[DFT-r2SCAN] Li2BeTiO4 (space group I-4): nearest neighbours (Be–O) = 1.66 Å, nearest neighbours (Ti–O) = 1.82 Å, nearest neighbours (Li–O) = 1.96 Å
[AM05] Al3AuSi2Y3 (space group P31m, #157), neutral Si_i, 27-atom host supercell, chemical potentials taken from the elemental phases (remark: doubtful: it includes the strain energy of another functional's geometry): formation energy = 2.60 eV
[DFT-r2SCAN] ZrNb2Rh5 (space group Pbam): interband ε2 (0.5 eV) = 83, interband ε2 (0.75 eV) = 49, interband ε2 (1 eV) = 40, interband ε2 (1.25 eV) = 41, interband ε2 (1.5 eV) = 40, interband ε2 (2 eV) = 30
[DFT-r2SCAN] AgAu6Hf (space group C2/m, #12): field gradient Vzz (Hf) = 5.58 ×10²¹ V/m², quadrupole coupling size (Hf) = 454 MHz, highest NQR line (Hf) = 91.0 MHz, field gradient Vzz (Ag) = -0.67 ×10²¹ V/m², field gradient's asymmetry (Ag) = 0.30
[DFT-r2SCAN] CuDySb2 (space group P4/nmm, #129): interband ε2 (3 eV) = 19, interband ε2 (5 eV) = 8.7
[r2SCAN+rVV10 shifted to the HSE06 gap] InOBr (space group Pmmn): refractive index at long wavelengths = 1.97, electronic permittivity = 3.87, refractive index at 589 nm = 2.02, birefringence at long wavelengths = 0.172, birefringence at 589 nm = 0.192, Abbe number = 23
[DFT-PBEsol] SSb2Sc3 (space group Immm, #71): volume = 21.9 Å³/atom
[DFT-r2SCAN] LaPt (space group Cmcm): mean Bader basin volume (La) = 21.7 Å³, mean Bader basin volume (Pt) = 28.9 Å³